Simulation summary

Q: What does r2SCAN+rVV10 give for amorphous Si71B21Ca8 oxynitride with 20% N (remark: a learned potential made the glass)?
A: The phonon entropy S_ph (T = 300 K) is 1.61 k_B per atom and the ZPE is 108 meV atom⁻¹.